First-principles data

Calculations on La2CoCuC (P4/mmm) with r²SCAN+rVV10 yield a volume of the unit cell (Z = 1) of 100.3 Å³.
Calculations on HfTiS₃Se (Pm) with HSE06+D3(BJ) yield a volume of the unit cell of 119.8 Å³ and a number of formula units Z of 1.
Calculations on GaO (P4₁2₁2) with r²SCAN+SOC yield a volume of the unit cell of 256.5 Å³ and a number of formula units Z of 8.
Calculations on SiCN₂ (Pmn2₁) with r2SCAN yield a volume of the unit cell of 71.46 Å³, a number of atoms in the cell of 8 and a volume per atom of 8.933 Å³.
With PET-OMat-S (machine-learned potential), we obtain for La₂CrFeB₈ (Amm2) a volume of the unit cell of 256.7 Å³ and a number of atoms in the cell of 24.
With rev-vdW-DF2, we obtain for Zr₄N₄AtI₃ (P1̄) a volume of the unit cell (24 atoms) of 590.0 Å³.
With rVV10, we obtain for NbTi (Pm-3m) a volume of the unit cell (Z = 1) of 35.33 Å³.
With r²SCAN+rVV10, we obtain for orthorhombic PdS₂ a volume of the unit cell (12 atoms) of 228.8 Å³.
Calculations on Sc₆SiTe₃Se₂ (C2/m) with r2SCAN yield a volume of the unit cell of 551.0 Å³ and a number of formula units Z of 2.
Calculations on L12 Fe3Al (Pm-3m) with SevenNet-l3i5 (machine-learned potential) yield a volume of the unit cell (4 atoms) of 48.52 Å³.
Calculations on ordered Ge₀.₁₂₅Si₀.₈₇₅ (P3m1) with r2SCAN yield a volume of the unit cell (8 atoms) of 163.1 Å³.
With r2SCAN, we obtain for Cu₃NbSeTe₃ (R3m) a volume of the unit cell (hexagonal axes) of 614.3 Å³ and a number of formula units Z of 3.
With r2SCAN, we obtain for ZnSnF₆ (R3̄) a volume of the unit cell (hexagonal axes) of 319.0 Å³ and a number of formula units Z of 3.
With PET-OMat-S (machine-learned potential), we obtain for Mo₂In₂C (P6₃/mmc) a volume of the unit cell of 168.4 Å³, a number of formula units Z of 2 and a volume per atom of 16.84 Å³.
With r2SCAN, we obtain for RbBa₂TaO₅ (Immm) a volume of the unit cell (18 atoms) of 320.5 Å³.
With MACE-MPA-0 (machine-learned potential), we obtain for ordered W₀.₅Mo₀.₅B (I4̄m2) a volume of the unit cell (16 atoms) of 167.5 Å³.